Computed values

Crystal, Space group, Case, expt., Theory, Result
monoclinic SrAuSn2, No. 11, -, -, r2SCAN, energy above the hull (EAH) 6 meV per atom; cohesive energy E_c 3.54 eV atom⁻¹; electronic density of states at the Fermi level N(E_F) 0.30 per eV per atom; bare Sommerfeld coefficient 2.80 mJ/(mol K²); mass density 7.88 g/cc; DFT+SOC formation energy -0.614 eV atom⁻¹
monoclinic ZnRuPt3, No. 10, 1/1 superlattice, -, PBEsol+DMFT, Sommerfeld coefficient 16.060 mJ/(mol K²)
orthorhombic Ba5Pt2AlO11, No. 62, -, -, r2SCAN, energy above the hull (EAH) 0.0 meV per atom; cohesive energy E_c 5.28 eV atom⁻¹; electronic density of states at the Fermi level N(E_F) 0.35 per eV per atom; bare Sommerfeld coefficient 15.8 mJ/(mol K²); mass density 7.00 g/cc; DFT+SOC formation energy -2.332 eV atom⁻¹
monoclinic B8O, No. 6, -, -, r2SCAN, entropy of lattice vibrations at 50 K 0.0 J/(mol K); entropy of lattice vibrations at 100 K 2.7 J/(mol K); entropy of lattice vibrations at 200 K 18.9 J/(mol K); entropy of lattice vibrations at 298 K 46.8 J/(mol K); entropy of lattice vibrations at 600 K 141.3 J/(mol K); entropy of lattice vibrations at 1000 K 237.6 J/(mol K)
CaNiRhP2, I-4m2, -, -, r2SCAN, energy above the hull (EAH) 58 meV per atom; cohesive energy E_c 4.74 eV atom⁻¹; electronic density of states at the Fermi level N(E_F) 0.53 per eV per atom; bare Sommerfeld coefficient 6.25 mJ/(mol K²); mass density 5.87 g/cc
2H-AuAlO2, No. 194, -, -, r2SCAN, entropy (298.15 K) 74.44 J/(mol K)
orthorhombic Ta5Ru6Cu, No. 71, -, -, r2SCAN, energy above the hull (EAH) 6 meV per atom; cohesive energy E_c 7.17 eV atom⁻¹; electronic density of states at the Fermi level N(E_F) 0.55 per eV per atom; bare Sommerfeld coefficient 15.5 mJ/(mol K²); mass density 14.34 g/cc; DFT+SOC formation energy -0.387 eV atom⁻¹
hexagonal Mo2N, No. 194, -, "Mo2N (cubic, Fm-3m): density 9.46 g/cm³ (298 K)", r2SCAN, energy above the hull (EAH) 19 meV per atom; cohesive energy E_c 5.69 eV atom⁻¹; electronic density of states at the Fermi level N(E_F) 0.80 per eV per atom; bare Sommerfeld coefficient 5.70 mJ/(mol K²); mass density 9.48 g/cc